{"compound": "tetragonal CuHg2GaSe4", "space_group": "I-4, No. 82", "method": "DFT-PBEsol", "lowest zone-centre optic mode frequency (negative when imaginary) [cm^-1]": 29.66}
{"compound": "Au(001) on BaO-ended BaZrO3(001) (cubic perovskite structure)", "method": "r²SCAN+rVV10 with HSE06 band edges", "electron Schottky barrier [eV]": 2.34}
{"compound": "RaIr4S8", "space_group": "C2/m", "method": "DFT (r2SCAN)", "avg. Bader charge (Ra) [e]": 1.51, "avg. Bader charge (Ir) [e]": 0.61, "avg. Bader charge (S) [e]": -0.49}
{"compound": "Rb3Al2(PO4)3", "space_group": "Cmc21", "method": "r²SCAN shifted to the HSE06 gap", "refractive index in the long-wavelength limit": 1.51, "high-frequency dielectric constant": 2.27, "refractive index at 589 nm": 1.52, "birefringence in the long-wavelength limit": 0.007, "birefringence Δn at 589 nm": 0.007, "Abbe no.": 83}
{"compound": "cubic Ta3Co3C", "space_group": "Fd-3m, No. 227", "method": "DFT (r2SCAN)", "calculated E_gap [eV]": 0.00}
{"compound": "amorphous La2Si2O7", "system": "Fe on Si's site, mean over sites", "method": "hybrid DFT (HSE06)", "remark": "this method missed its lab check; a learned potential made the glass", "-1 → -2 charge transition level above the valence band top, atoms fixed in the relaxed structure of charge state -1 [eV]": 5.38, "EC − Et, vertical transition -1 → -2 [eV]": 0.45, "-2 → -1 charge transition level above the valence band top, atoms fixed in the relaxed structure of charge state -2 [eV]": 2.36, "EC − Et, vertical transition -2 → -1 [eV]": 3.48, "-3 → -2 charge transition level above the valence band top, atoms fixed in the relaxed structure of charge state -3 [eV]": 3.87, "EC − Et, vertical transition -3 → -2 [eV]": 1.98}
{"compound": "Rh2TeO6", "space_group": "P42/mnm", "system": "holes", "method": "r²SCAN + spin-orbit coupling", "remark": "The undoped crystal's own electrons and holes change the coefficient by 10 μV/K or more up to 10²⁰ per cm³ at 300 K, up to 10²¹ at 600 K and up to 10²¹ at 900 K, and the second set's often at heavier doping and lower temperature too. Those values, of which some even have their sign reversed, hang on the gap, and on giving electrons and holes the same relaxation time. r2SCAN usually makes a gap too narrow. HSE06 gives these bands a gap of 1.50 eV", "thermopower at room temperature for a doping level of 1e+18 cm⁻³ [μV K⁻¹]": -190, "thermopower at room temperature for a doping level of 1e+19 cm⁻³ [μV K⁻¹]": -153, "thermopower at room temperature for a doping level of 1e+20 cm⁻³ [μV K⁻¹]": 167, "thermopower at room temperature for a doping level of 1e+21 cm⁻³ [μV K⁻¹]": 146}
{"compound": "triclinic NaCuZr2F11", "space_group": "P-1, No. 2", "method": "DFT (r2SCAN)", "B/G": 1.47, "longitudinal acoustic velocity [km s⁻¹]": 4.44, "transverse elastic wave velocity vt [km s⁻¹]": 2.65, "average sound velocity [km s⁻¹]": 2.93, "ΘD [K]": 362, "minimum lattice thermal conductivity [W m-1 K-1]": 0.93}
{"compound": "Ag2HfF6", "space_group": "P42/mnm", "method": "hybrid DFT (HSE06)", "calculated E_gap [eV]": 4.31}
{"compound": "rhombohedral CaCu2Si", "space_group": "R-3m, No. 166", "method": "PET-MAD-S 1.6 (machine-learned potential)", "bulk modulus K [GPa]": 75}
{"compound": "rhombohedral Ni2FeAsO6", "space_group": "R3, No. 146", "method": "r²SCAN+U", "B/G": 2.10, "longitudinal acoustic velocity [km s⁻¹]": 7.59, "transverse elastic wave velocity vt [km s⁻¹]": 4.10, "average sound velocity [km s⁻¹]": 4.57, "ΘD [K]": 638, "minimum lattice thermal conductivity [W m-1 K-1]": 1.9}
{"compound": "rhombohedral Y8SiAs3Te4", "space_group": "R-3m, No. 166", "method": "r²SCAN+rVV10", "EFG tensor eigenvalue Vzz for Si [×10²¹ V/m²]": 0.34, "asymmetry parameter η of the Si EFG tensor": 0.00, "EFG tensor eigenvalue Vzz for As [×10²¹ V/m²]": 0.84, "asymmetry parameter η of the As EFG tensor": 0.83, "magnitude of the As quadrupole coupling constant [MHz]": 6.35, "highest ν_NQR(As) [MHz]": 3.52}